First-principles data

## Zr2PSe2 (space group No. 186)
vdW-DF-cx results
interlayer slip barrier per unit area: 1.40 meV Å⁻²
sliding barrier ΔE_slide (larger value if there are two inequivalent gaps): 1.40 meV Å⁻²

## PtPd6Ba2Si (space group No. 12)
DFT (r2SCAN) results
orbital-resolved DOS at EF for Ba 5d (eV⁻¹ per Ba atom): 0.15
orbital-resolved DOS at EF for Pd 4d (eV⁻¹ per Pd atom): 0.15
orbital-resolved DOS at EF for Pt 5d (eV⁻¹ per Pt atom): 0.26
orbital-resolved DOS at EF for Si 3p (eV⁻¹ per Si atom): 0.34